Calculated properties

Formula & Space group & Case & Functional & Remark & Result \\
\hline
triclinic TiWO₅ & P1̄, no. 2 & - & r2SCAN+rVV10 & - & average volume per atom 11.3 Å^3/atom \\
triclinic ZnGa₂Te₃S & P1, no. 1 & - & r2SCAN+SOC & - & ratio of electrical conductivity to relaxation time along the highest-conductivity axis at 900 K without doping 0.0024 ×10¹⁸ per Ω m s; undoped electrical conductivity normalised by relaxation time τ (second principal axis, 900 K) 0.0019 ×10¹⁸ per Ω m s; σ3/τ (undoped, 900 K) 0.00079 ×10¹⁸ per Ω m s \\
monoclinic Rb₃LiCe₂Se₆ & C2/m, no. 12 & - & r2SCAN+rVV10 & - & energy separation ΔE to the next valence band 0.00 eV \\
FeNiRhIr & Pmm2 & - & r²SCAN & - & 5d-projected electron count per Ir site in the occupied bands 8.0; occupied Ir 5d band centre relative to EF -3.42 eV \\
triclinic Ta₂Ru₅Al₃ & P1̄, no. 2 & neutral antisite Al on the Ta sublattice (Al_Ta), pure-element reservoirs, 30-atom supercell & PET-MAD-S 1.6 (machine-learned potential) & - & E_f 0.33 eV \\
orthorhombic Y₂SeS₂ & Immm, no. 71 & CB electrons & HSE06+SOC & - & S (300 K, doping 1e+18 cm⁻³) -422 uV/K; S (300 K, doping 1e+19 cm⁻³) -230 uV/K; S (300 K, doping 1e+20 cm⁻³) -82 uV/K; S (300 K, doping 1e+21 cm⁻³) -39 uV/K \\
tetragonal SrBe(OH)₄ & I4₁/acd, no. 142 & - & r²SCAN & - & mean atoms-in-molecules (AIM) charge on Sr 1.67 e; mean atoms-in-molecules (AIM) charge on Be 1.76 e; mean atoms-in-molecules (AIM) charge on O -1.41 e; mean atoms-in-molecules (AIM) charge on H 0.55 e \\
monoclinic Nb₂O₅(111)/cubic CaTe(100) heterostructure & - & - & r2SCAN+rVV10 with HSE06 band edges & - & valence band step from CaTe to Nb₂O₅ -3.86 eV; conduction band step from CaTe to Nb₂O₅ -1.78 eV \\
tetragonal Rb₂CuHgCl₆ & I4/mmm, no. 139 & - & r2SCAN+rVV10 & - & absolute local spin moment on Cu including SOC 0.52 Bohr magnetons \\
tetragonal Cu₃BSe₄ & I4̄2m, no. 121 & - & r2SCAN+rVV10 & - & magnetic moment 0.00 μ_B/atom \\
tetragonal Pd₇InSb₂As₂ & I4/mmm, no. 139 & - & r²SCAN & - & density of states at the Fermi level with spin-orbit coupling 0.34 per eV per atom \\
monoclinic CsK₂HgF₆ & P2₁/c, no. 14 & - & r²SCAN & - & absolute local spin moment on Hg including SOC 0.34 Bohr magnetons \\
monoclinic RhPd₂Sb₄ & C2/m, no. 12 & - & r²SCAN & - & 5p-projected electron count per Sb site in the occupied bands 3.2; occupied Sb 5p band centre relative to EF -3.47 eV \\
orthorhombic SrH₂F₄ & Fddd, no. 70 & - & DD-RSH-CAM & - & computed band-gap energy 14.14 eV \\
Nb2CoIrPd8 & P-4m2 & - & r²SCAN & doubtful & heat of formation 0.05 eV per atom \\
P-6m2 WC(11-20) on Pca21 ZrO2(210) & - & - & r2SCAN+rVV10 & this method failed a lab check: work of separation & W_sep 2.26 J/m² \\
orthorhombic BaZn₂SiGe & Imm2, no. 44 & lattice parameters set to BaZn₂AlGe values & GGA-PBEsol & - & N(E) within ~0.2 eV of EF 0.251 states/eV per atom; direction-averaged ωp 2.908 eV; orientation-averaged ρλ product 37.92 10⁻¹⁶ Ω m² \\
orthorhombic GeTeSe & Pmm2, no. 25 & - & r2SCAN+rVV10 & - & bare intraband plasma frequency ħω_p 2.85 eV; minimum principal-axis bare plasma energy ħω_p,min 2.33 eV; lowest plasmon energy 1.32 eV; width of the transparency window above the plasmon 0.29 eV; total solar absorptance of an opaque surface 67 %; visible light transmission (VLT) through a 10 nm film 48 % \\
monoclinic NbO₂ (niobium dioxide) & P2₁/c, no. 14 & (1 0 0) slab & r²SCAN & - & E_surf 1.22 J/m² \\
cubic Ca₅B₃N₆ & Im3̄m, no. 229 & - & r²SCAN & - & elastic stiffness constant C11 195 GPa; elastic stiffness constant C12 45.8 GPa; elastic stiffness constant C44 31.4 GPa \\
VB & I41/amd & at 10 GPa & r²SCAN & - & N(E) within ~0.2 eV of EF 0.303 states/eV per atom \\
CaMn2I6 & P-31m & - & r2SCAN+U+rVV10 & - & electron mass m* in the basal (ab) plane 1.1 m_e \\
monoclinic SrCPH₆I₃ & Pm, no. 6 & - & r²SCAN & - & non-SOC r2SCAN band gap 4.14 eV \\
orthorhombic LaMnB₄ & Pbam, no. 55 & - & r²SCAN & metallic, and in good metals electrons carry most of the heat & Pugh ratio (K/G) 1.13; longitudinal wave speed cL 7.54 km s⁻¹; shear-wave speed cs 4.80 km s⁻¹; average elastic wave velocity vm 5.28 km s⁻¹; Debye temperature TD 706 K; κL,min 1.9 W/m·K \\